DFT results

Task: estimate the DFT (r2SCAN) result for BiZrHfAs (P6̄m2, No. 187).
Answer: states at Fermi level with spin-orbit coupling 0.24 per eV per atom

Q: What does DFT (r2SCAN) give for interstitial Cl in TaMoC (C2/m) (remark: with the framework broken)?
A: The binding energy of one added Cl atom is -4.85 eV.

Q: What does r2SCAN+rVV10 give for C₁₁H₁₄ClNO₂ (P2₁, No. 4)?
A: The bulk over shear modulus is 1.82, the longitudinal sound speed is 3.85 km/s, the transverse sound speed is 2.17 km/s, the mean sound speed is 2.41 km/s, the Debye temperature is 343 K and the minimum lattice thermal conductivity is 1.0 W/(m K).

Task: estimate the DFT (r2SCAN) result for Zr₃₂O₉N₂₇ (R3̄m, No. 166).
Answer: density 6.88 g/cm³, energy above competing phases 73 meV/atom and states at Fermi level 0.16 per eV per atom

Task: estimate the hybrid DFT (HSE06) result for Ru₂I₃Cl₃ (Pm, No. 6).
Answer: calculated band gap 0.80 eV

Q: What does DD-RSH-CAM give for Sb on Ge's site in Cd2Ge2As3P (C2)?
A: The transition level above valence band (+1/0) is 0.88 eV and the transition level below conduction band (+1/0) is 0.00 eV.

Q: What does DFT (r2SCAN) give for GaPt₅Fe₄ (P4/mmm, No. 123)?
A: The elastic constant (C11) is 388 GPa, the elastic constant (C12) is 94.9 GPa, the elastic constant (C13) is 165 GPa, the elastic constant (C33) is 307 GPa, the elastic constant (C44) is 83.6 GPa and the elastic constant (C66) is 49.7 GPa.

Task: estimate the r2SCAN+rVV10 result for Ca₂SrBaTe₄(311̄) (P2/m, No. 10) (outermost layer BaCaTe2 (out of Ca2SrBaTe4), subsurface Ca2SrBaTe4, from the bulk band edges).
Answer: surface ionization energy 4.51 eV

Task: estimate the DFT (r2SCAN) result for CaYO₄B (Pnma, No. 62) (temperature: 300 K).
Answer: frequency below which heat is carried in 100 nm grains (50%) 99 cm-1 and frequency below which heat is carried in 100 nm grains (90%) 254 cm-1

Q: What does r2SCAN with HSE06 band edges give for Sn vacancy in SrSnV2O8 (C2/c) (in the growth that favours it most) (remark: further charges may be stable)?
A: The formation energy with Fermi level at valence band top (charge -4) is 17.74 eV.

Task: estimate the r2SCAN+rVV10 result for ScLaTe₃ (Pnma, No. 62).
Answer: energy above hull 2 meV/atom, cohesive energy 4.86 eV/atom, density 5.97 g/cm³ and formation energy with spin-orbit coupling -1.663 eV/atom

Experiment gives unstrained InAgS2 (chalcopyrite, I-42d) a band gap of 1.9 eV.
Q: What does hybrid DFT (HSE06) give for tetragonal InAgS₂ (uniaxial strain ∥ [100]: +2%, transverse dimensions constant)?
A: The calculated smallest direct gap is 1.500 eV, the energy relative to the unstrained cell is 2.108 meV/atom and the uniaxial stress, positive in tension is 1.344 GPa.

Task: estimate the r2SCAN with HSE06's shift result for amorphous Si₂₁Se₇₉ (remark: a learned potential made the glass).
Answer: refractive index at 1550 nm 2.257

Task: estimate the DFT (PBEsol) result for Zn₂CaK₂Te₄ (C2/m, No. 12).
Answer: bulk modulus 22 GPa

Task: estimate the DFT (r2SCAN) result for majindeite (Mo₃Mg₂O₈).
Answer: calculated least direct gap 1.99 eV

Q: What does r2SCAN+rVV10 with HSE06 band edges give for aluminum antimonide (110)/zinc telluride (110)?
A: The valence offset (film less substrate) is 0.47 eV.